First-principles data

We ran r2SCAN on La<sub>3</sub>Ni<sub>4</sub>Ga<sub>7</sub> (space group C2/m) and found that its width of hyperbolic range is 0.00 eV and its mean interband ε2 from 800 to 2500 nm is 47.